{"compound": "trigonal ScCa2AsS2", "space_group": "P3m1", "method": "a learned potential, on a structure that the potential relaxed and DFT didn't", "MLIP-relaxed volume (no DFT relaxation) [Å³/atom]": 22.03, "MLIP formation energy (MLIP-relaxed structure, no DFT relaxation) [eV atom⁻¹]": -2.070, "machine-learned force field energy above the hull of competing phases (MLFF-optimised geometry, not optimised by DFT) [meV per atom]": 86}
{"compound": "tetragonal Be8Co4Sc", "space_group": "I4/mmm", "method": "a learned potential, on a structure that the potential relaxed and DFT didn't", "MLIP-relaxed volume (no DFT relaxation) [Å³/atom]": 9.47, "MLIP formation energy (MLIP-relaxed structure, no DFT relaxation) [eV atom⁻¹]": -0.247, "machine-learned force field energy above the hull of competing phases (MLFF-optimised geometry, not optimised by DFT) [meV per atom]": 48}
{"compound": "orthorhombic IrRu2LaB2", "space_group": "Cmmm", "method": "a learned potential, on a structure that the potential relaxed and DFT didn't", "MLIP-relaxed volume (no DFT relaxation) [Å³/atom]": 13.47, "MLIP formation energy (MLIP-relaxed structure, no DFT relaxation) [eV atom⁻¹]": -0.516, "machine-learned force field energy above the hull of competing phases (MLFF-optimised geometry, not optimised by DFT) [meV per atom]": 20}
{"compound": "tetragonal Ba4CsO4", "space_group": "I4/m", "method": "a learned potential, on a structure that the potential relaxed and DFT didn't", "MLIP-relaxed volume (no DFT relaxation) [Å³/atom]": 24.92, "MLIP formation energy (MLIP-relaxed structure, no DFT relaxation) [eV atom⁻¹]": -2.415, "machine-learned force field energy above the hull of competing phases (MLFF-optimised geometry, not optimised by DFT) [meV per atom]": 138}
{"compound": "rhombohedral CuBiO3", "space_group": "R3m", "method": "a learned potential, on a structure that the potential relaxed and DFT didn't", "MLIP-relaxed volume (no DFT relaxation) [Å³/atom]": 11.70, "MLIP formation energy (MLIP-relaxed structure, no DFT relaxation) [eV atom⁻¹]": -0.783, "machine-learned force field energy above the hull of competing phases (MLFF-optimised geometry, not optimised by DFT) [meV per atom]": 145}
{"compound": "tetragonal MoRhBa2O6", "space_group": "I4/mmm", "method": "a learned potential, on a structure that the potential relaxed and DFT didn't", "MLIP-relaxed volume (no DFT relaxation) [Å³/atom]": 13.23, "MLIP formation energy (MLIP-relaxed structure, no DFT relaxation) [eV atom⁻¹]": -2.340, "machine-learned force field energy above the hull of competing phases (MLFF-optimised geometry, not optimised by DFT) [meV per atom]": 110}